Simulation summary

Calculations on the (001) face of tetragonal Ca₂Cu₆P₅ in I4/mmm, tetragonal (half a plane of P termination above 2 Cu, P and Ca and, on the other side, half a plane of P termination above Ca) with r²SCAN yield an averaged surface energy E_surf of 0.99 J/m^2 and an average of the principal surface stresses (mean of both faces, tension positive) of 1.6 N/m.

With GGA-PBEsol, we obtain for orthorhombic HgBe₃S₂Se₂ in Pmm2, orthorhombic (+0.8% biaxial strain parallel to (001)) a calculated minimum direct energy gap of 1.518 eV.

With r2SCAN+rVV10, we obtain for monoclinic Sb₃O₄F in Cc, monoclinic (remark: elastically unstable) a theoretical density of 5.49 g/cm3.

Calculations on cubic K₂YIO₆ in Fm3̄m, cubic with r²SCAN yield a formation energy of -1.89 eV atom⁻¹.

With r²SCAN, we obtain for LuS2 in C2/m a shear modulus μ of 25 GPa and a Young's modulus of 63 GPa.

Calculations on BaSrNi2P2 in P-3m1 with r²SCAN yield a Curie point of 11 K, a mean-field transition temperature TMF of 13 K, a Curie–Weiss temperature of 13 K and a total magnon bandwidth W_mag of 65 meV.

Calculations on orthorhombic Cs₂RhSe₂ in Immm, orthorhombic with r2SCAN+rVV10 yield a formation energy of -0.94 eV atom⁻¹.

With r2SCAN+rVV10 with HSE06 band edges, we obtain for a tellurium vacancy in rhombohedral Sb₂TeS₂ in R3m, rhombohedral (remark: further charges may be stable) a (+2/0) thermodynamic transition level above the valence band edge of 0.70 eV and a (+2/0) thermodynamic transition level below the conduction band edge of 0.35 eV.